Calculated properties

tetragonal Rb2GeClBr5 (space group I4mm), under biaxial strain of +0.8% in the (001) plane; PBEsol+D3; calculated energy band gap 1.01 eV
monoclinic BiAcK2S4 (space group P2/m), fixed K2AcBiSe4 cell; B3LYP; calculated energy band gap 2.85 eV
LuSb2O4Cl (space group P4/mmm); HSE06; calculated energy band gap 1.78 eV
tetragonal Al4Fe5Si (space group P4/mmm), under biaxial strain of +1.5% in the (110) plane; PBEsol+DMFT; calculated energy band gap 0.00 eV